With r2SCAN, we obtain for Sr2Pt4Ge3Si in #115 a real part of the dielectric function at 633 nm of -12 and an Im(ε) at 633 nm of 13.